First-principles data

Q: What does PET-OMat-S (machine-learned potential) give for VMn3Ag3Se8 (R-3m)?
A: The lowest zone-centre optic mode frequency (negative when imaginary) is 28.96 cm-1.

Task: estimate the DFT-PBEsol result for Sn2Rb2PSb (P3m1).
Answer: lowest zone-centre optic mode frequency (negative when imaginary) 35.24 cm-1